Computed values

Ba<sub>2</sub>(O<sub>2</sub>)F<sub>2</sub> (C2/m) | DFT (r2SCAN) | C<sub>11</sub>: 113 GPa | C<sub>12</sub>: 50.0 GPa | C<sub>13</sub>: 48.9 GPa | C<sub>22</sub>: 99.0 GPa | C<sub>23</sub>: 47.6 GPa | C<sub>33</sub>: 104 GPa
PdCu2Au (P4/mmm) | DFT (r2SCAN) | reflectance at 450 nm: 54 % | reflectance at 550 nm: 61 % | reflectance at 633 nm: 64 % | reflectance at 650 nm: 65 %
Ag<sub>2</sub>BO<sub>2</sub>F (Cmcm) | hybrid DFT (HSE06) | high-frequency dielectric constant: 3.13 | real part of the refractive index: 1.77 | birefringence Δn: 0.049 | normal-incidence reflectance below the band gap: 0.077 | electronic polarisability: 8.89 Å³ per formula unit
C<sub>4</sub>H<sub>14</sub>CdCl<sub>4</sub>N<sub>2</sub> (P2<sub>1</sub>/c), conduction-band electrons | r²SCAN + SOC | thermopower S with 1e+18 carriers/cm³ at 300 K: -488 uV/K | thermopower S with 1e+19 carriers/cm³ at 300 K: -293 uV/K | thermopower S with 1e+20 carriers/cm³ at 300 K: -123 uV/K | thermopower S with 1e+21 carriers/cm³ at 300 K: -21 uV/K
Sr<sub>4</sub>RhZn<sub>3</sub> (Pmm2) | DFT (r2SCAN) | reflectance at 450 nm: 50 % | reflectance at 550 nm: 57 % | reflectance at 633 nm: 57 % | reflectance at 650 nm: 58 %
C<sub>16</sub>H<sub>10</sub>F<sub>2</sub>N<sub>2</sub> (P2<sub>1</sub>/c) | r²SCAN+rVV10 | mean net atomic charge of C from Bader analysis: 0.20 e | mean net atomic charge of H from Bader analysis: 0.08 e | mean net atomic charge of N from Bader analysis: -1.27 e | mean net atomic charge of F from Bader analysis: -0.70 e
4H-carborundum, substitutional Mo on the Si site (MoSi), 2a site at (0, 0, 0) | r²SCAN with HSE06 band edges | E<sub>ZPL</sub> (electron capture, initial charge +1): 1.77 eV | lattice relaxation energy for electron capture by the +1 charge state: 0.30 eV | ⟨ħω⟩ (e⁻ capture, initial q = +1): 93 meV | lower-bound estimate of the Huang–Rhys parameter S for electron trapping in charge state +1: 3.2 | classical barrier for nonradiative electron capture in the +1 charge state: 1.80 eV | vertical emission energy for radiative electron capture by the +1 state: 1.47 eV
SrCo(PO4)2 (P-1) | r²SCAN+U shifted to the HSE06 gap | long-wavelength index of refraction: 2.42 | high-frequency dielectric constant: 5.88 | refractive index at a wavelength of 589 nm: 1.80 | birefringence in the long-wavelength limit: 1.171 | birefringence at a wavelength of 589 nm: 0.744 | direct absorption edge (α = 1 μm⁻¹): 1.10 eV